Computed values

crystal & space group & theory & remark & result \\
\hline
CoCaAs$_2$ & P4/nmm, #129 & DFT (r2SCAN) & - & volume dependence of the magnetic moment, ∂ln m/∂ln V 2.31; bulk modulus −V(∂P/∂V) 69.2 GPa \\
VNb$_8$ & I4/mmm, #139 & DFT (r2SCAN) & - & volume dependence of the magnetic moment, ∂ln m/∂ln V 3.51 \\
Fe$_4$TiSc & F$\bar{4}$3m, #216 & DFT (r2SCAN) & - & volume dependence of the magnetic moment, ∂ln m/∂ln V 0.98; bulk modulus −V(∂P/∂V) 133 GPa \\
ZnRh$_5$Mn$_4$ & P4/mmm, #123 & DFT (r2SCAN) & - & volume dependence of the magnetic moment, ∂ln m/∂ln V 0.41; bulk modulus −V(∂P/∂V) 183 GPa \\
PdLa$_4$Si$_3$ & Pmm2, #25 & DFT (r2SCAN) & - & volume dependence of the magnetic moment, ∂ln m/∂ln V 0.03; bulk modulus −V(∂P/∂V) 63.5 GPa \\
Co$_6$MgAs$_2$P$_2$ & Amm2, #38 & DFT (r2SCAN) & - & volume dependence of the magnetic moment, ∂ln m/∂ln V 4.76; bulk modulus −V(∂P/∂V) 177 GPa \\
Sc2Ni3Sn2 & R3m & DFT (r2SCAN) & - & volume dependence of the magnetic moment, ∂ln m/∂ln V 1.45; bulk modulus −V(∂P/∂V) 120 GPa \\
V3WO4(PO4)4 & P2 & r2SCAN+U+rVV10 & - & volume dependence of the magnetic moment, ∂ln m/∂ln V 0.04; bulk modulus −V(∂P/∂V) 52.1 GPa \\
Ti2Co4GaAl & P4/mmm & DFT (r2SCAN) & - & volume dependence of the magnetic moment, ∂ln m/∂ln V 1.94; bulk modulus −V(∂P/∂V) 174 GPa \\
Fe$_4$MgP$_{12}$O$_{36}$ & P1, #1 & r2SCAN+U & - & volume dependence of the magnetic moment, ∂ln m/∂ln V 0.00; bulk modulus −V(∂P/∂V) 82.5 GPa \\
ZnYCa$_2$ & P4mm, #99 & DFT (r2SCAN) & - & volume dependence of the magnetic moment, ∂ln m/∂ln V 0.74; bulk modulus −V(∂P/∂V) 29.5 GPa \\
A15 SnZr$_3$ & - & DFT (r2SCAN) & - & volume dependence of the magnetic moment, ∂ln m/∂ln V 1.21; bulk modulus −V(∂P/∂V) 105 GPa \\
InZn$_3$Sc$_2$ & Fmmm, #69 & DFT (r2SCAN) & - & volume dependence of the magnetic moment, ∂ln m/∂ln V -0.84; bulk modulus −V(∂P/∂V) 80.0 GPa \\
Zn$_4$PdTi$_5$ & Pmmm, #47 & DFT (r2SCAN) & - & volume dependence of the magnetic moment, ∂ln m/∂ln V 1.00; bulk modulus −V(∂P/∂V) 122 GPa \\
Ru$_2$GaSr$_6$O$_{12}$ & C2/m, #12 & DFT (r2SCAN) & - & volume dependence of the magnetic moment, ∂ln m/∂ln V 0.07; bulk modulus −V(∂P/∂V) 130 GPa \\
MnPt5Bi & P4/mmm & DFT (r2SCAN) & - & volume dependence of the magnetic moment, ∂ln m/∂ln V 0.34; bulk modulus −V(∂P/∂V) 172 GPa \\
Ti$_3$RhBa$_4$O$_{12}$ & P3m1, #156 & DFT (r2SCAN) & - & volume dependence of the magnetic moment, ∂ln m/∂ln V -0.08; bulk modulus −V(∂P/∂V) 139 GPa \\
Co$_9$LaSi$_4$ & I4/mcm, #140 & DFT (r2SCAN) & - & volume dependence of the magnetic moment, ∂ln m/∂ln V 0.96; bulk modulus −V(∂P/∂V) 190 GPa \\
Cr$_2$P$_4$O$_{13}$ & P2$_1$/c, #14 & r2SCAN+U & - & volume dependence of the magnetic moment, ∂ln m/∂ln V 0.03; bulk modulus −V(∂P/∂V) 68.9 GPa \\
AlCr$_5$V$_6$ & Immm, #71 & DFT (r2SCAN) & - & volume dependence of the magnetic moment, ∂ln m/∂ln V 5.30; bulk modulus −V(∂P/∂V) 126 GPa \\
OsZnYb$_2$O$_6$ & C2/m, #12 & DFT (r2SCAN) & - & volume dependence of the magnetic moment, ∂ln m/∂ln V 0.12; bulk modulus −V(∂P/∂V) 158 GPa \\
AuCuO$_2$ & R$\bar{3}$m, #166 & DFT (r2SCAN) & - & volume dependence of the magnetic moment, ∂ln m/∂ln V 0.14; bulk modulus −V(∂P/∂V) 160 GPa \\
ZnCo$_6$Y$_{12}$ & Im$\bar{3}$, #204 & DFT (r2SCAN) & - & volume dependence of the magnetic moment, ∂ln m/∂ln V 3.68; bulk modulus −V(∂P/∂V) 47.8 GPa \\
IrNi$_3$ & Imm2, #44 & DFT (r2SCAN) & - & volume dependence of the magnetic moment, ∂ln m/∂ln V 1.49; bulk modulus −V(∂P/∂V) 246 GPa \\
ZnNi$_2$Co & P4/mmm, #123 & DFT (r2SCAN) & - & volume dependence of the magnetic moment, ∂ln m/∂ln V 0.67; bulk modulus −V(∂P/∂V) 185 GPa \\
FeMnSi$_4$ & P4/mmm, #123 & DFT (r2SCAN) & - & volume dependence of the magnetic moment, ∂ln m/∂ln V 2.68; bulk modulus −V(∂P/∂V) 188 GPa \\
AuSc$_6$Sb$_2$ & P$\bar{6}$2m, #189 & DFT (r2SCAN) & - & volume dependence of the magnetic moment, ∂ln m/∂ln V 0.47; bulk modulus −V(∂P/∂V) 78.1 GPa \\
Ga$_4$MnZnS$_8$ & P$\bar{4}$, #81 & DFT (r2SCAN) & - & volume dependence of the magnetic moment, ∂ln m/∂ln V 0.03; bulk modulus −V(∂P/∂V) 47.4 GPa \\
CoSmC$_2$ & Cc, #9 & DFT (r2SCAN) & 4f moments left out & volume dependence of the magnetic moment, ∂ln m/∂ln V 4.88; bulk modulus −V(∂P/∂V) 175 GPa \\
Ir$_4$MnLa$_2$Ge$_3$ & P$\bar{4}$m2, #115 & DFT (r2SCAN) & - & volume dependence of the magnetic moment, ∂ln m/∂ln V 0.66; bulk modulus −V(∂P/∂V) 154 GPa \\
Sc3Co2RuSn3 & P-62m & DFT (r2SCAN) & - & volume dependence of the magnetic moment, ∂ln m/∂ln V 2.27; bulk modulus −V(∂P/∂V) 109 GPa \\
Ni$_3$Co & I4/mmm, #139 & DFT (r2SCAN) & - & volume dependence of the magnetic moment, ∂ln m/∂ln V 0.61; bulk modulus −V(∂P/∂V) 216 GPa \\